Calculated properties

BaSc2Sn2O in P4/mmm by DFT-r2SCAN -> average Bader charge of Ba 1.26 e, average Bader charge of Sc 1.60 e, average Bader charge of Sn -1.50 e, average Bader charge of O -1.47 e
KCuHfSe2S in Cmcm by DFT-r2SCAN -> phonon free energy at 50 K 27 meV/atom, phonon free energy at 100 K 22 meV/atom, phonon free energy at 200 K -1 meV/atom, phonon free energy at 298 K -34 meV/atom, phonon free energy at 600 K -180 meV/atom, phonon free energy at 1000 K -434 meV/atom